Simulation summary

According to r²SCAN+rVV10, CIPS (CuInP2S6) in Cc has an elastic modulus c$_{44}$ of 8.9 GPa, an elastic modulus c$_{55}$ of 8.4 GPa, an elastic modulus c$_{66}$ of 41.0 GPa, an elastic modulus c$_{15}$ of -1.0 GPa, an elastic modulus c$_{25}$ of 1.6 GPa and an elastic modulus c$_{35}$ of -1.1 GPa.
At the PET-OMAD-S (machine-learned potential) level, CdY2ScN in P4/mmm shows a lowest zone-centre optic mode frequency (negative when imaginary) of 104.0 cm^-1.